{"formula": "W7Ru", "sg": "P-4m2", "xc": "DFT (PBEsol)", "volume of the conventional unit cell (Z = 1) [Å³]": 125.3}
{"formula": "AuCu", "sg": "I4_1/amd", "xc": "DFT (r2SCAN)", "unit cell volume (Z = 4) [Å³]": 117.1}
{"formula": "CsAgBr2F", "sg": "I4/mmm", "xc": "DFT (r2SCAN)", "volume of the unit cell [Å³]": 567.3, "number of formula units Z": 4, "volume per atom [Å³]": 28.36}
{"formula": "Ca3Nb2O8", "sg": "C2/m", "xc": "r2SCAN+rVV10", "cell volume V (Z = 2) [Å³]": 371.0}
{"formula": "Zr2NiPtGe2", "sg": "P-4m2", "xc": "PET-OMat-S (machine-learned potential)", "unit-cell volume [Å³]": 332.6, "number of atoms in the cell": 18, "volume per atom [Å³]": 18.48}
{"formula": "ordered InP0.5As0.5", "sg": "R3m", "xc": "MACE-MPA-0 (machine-learned potential)", "unit cell volume (hexagonal axes, 12 atoms) [Å³]": 337.1}
{"formula": "Cd2SbVAs4", "sg": "Pmm2", "xc": "revTPSS", "volume of the conventional unit cell (8 atoms) [Å³]": 214.6}
{"formula": "Zr2SSeTe2", "sg": "P3m1", "xc": "rVV10", "unit cell volume [Å³]": 168.0, "number of formula units Z": 1}
{"formula": "In2BPSb2", "sg": "P3m1", "xc": "DFT (PBE)", "volume of the conventional unit cell [Å³]": 160.9, "number of formula units Z": 1}
{"formula": "Li8Ba2Bi3Sb", "sg": "Pm", "xc": "PET-OMAD-S+D3(BJ) (machine-learned potential)", "volume of the conventional unit cell (Z = 1) [Å³]": 325.1}
{"formula": "VPtS4", "sg": "P-3m1", "xc": "rev-vdW-DF2", "cell volume (Z = 1) [Å³]": 108.5}
{"formula": "Ag2CuAlTe4", "sg": "I-4", "xc": "PET-MAD-S 1.6 (machine-learned potential)", "unit-cell volume [Å³]": 467.2, "number of atoms in the cell": 16}
{"formula": "TaW", "sg": "Cmmm", "xc": "MACE-MPA-0 (machine-learned potential)", "unit-cell volume [Å³]": 67.95, "number of formula units Z": 2}
{"formula": "Co2Be11", "sg": "I-43m", "xc": "DFT (r2SCAN)", "unit cell volume (Z = 4) [Å³]": 435.8, "volume per atom [Å³]": 8.380}
{"formula": "GeSb2S4", "sg": "R3m", "xc": "rVV10", "conventional cell volume (hexagonal axes, Z = 3) [Å³]": 509.3}
{"formula": "Y2CoCrO6", "sg": "R-3", "xc": "PET-OMat-S (machine-learned potential)", "cell volume V (hexagonal axes) [Å³]": 327.5, "number of atoms in the cell": 30}
{"formula": "Y3Rh4B4C3", "sg": "I4/mmm", "xc": "DFT (r2SCAN)", "cell volume [Å³]": 359.2, "number of formula units Z": 2, "volume per atom [Å³]": 12.83}
{"formula": "NiFe", "sg": "P2/m", "xc": "SevenNet-0 (machine-learned potential)", "cell volume (6 atoms) [Å³]": 67.21}
{"formula": "indium sulfide bromide", "sg": "R3m", "xc": "optB86b-vdW", "cell volume V (hexagonal axes, Z = 3) [Å³]": 238.2}
{"formula": "YGe2NbO6", "sg": "Amm2", "xc": "DFT (PBEsol)", "unit-cell volume (Z = 2) [Å³]": 296.6, "volume per atom [Å³]": 14.83}
{"formula": "tin tungstate", "sg": "Pnma", "xc": "DFT (r2SCAN)", "unit-cell volume (Z = 4) [Å³]": 467.5}
{"formula": "CaMn6GaGe5", "sg": "P-6m2", "xc": "DFT (r2SCAN)", "unit-cell volume (13 atoms) [Å³]": 204.5, "volume per atom [Å³]": 15.73}
{"formula": "BaMg", "sg": "Cmcm", "xc": "DFT (PBE)", "unit cell volume (Z = 4) [Å³]": 346.7}
{"formula": "Sr2RhCdN", "sg": "P4/mmm", "xc": "HSEsol", "cell volume V (5 atoms) [Å³]": 110.9, "volume per atom [Å³]": 22.17}